Computed values

| crystal | space group | method | result |
|---|---|---|---|
| tetragonal VB | I4<sub>1</sub>/amd | PBEsol | cell volume V 141.6 Å³; number of formula units Z 8 |
| CoGe | R-3m | PBEsol | unit cell volume (hexagonal axes, Z = 3) 73.68 Å³; volume per atom 12.28 Å³ |
| tetragonal BaIr | P4/mmm | r2SCAN | unit cell volume (Z = 1) 53.10 Å³ |
| Bi2IrAlO6 | P4/mmm | MACE-MPA-0 (machine-learned potential) | volume of the unit cell (10 atoms) 118.3 Å³ |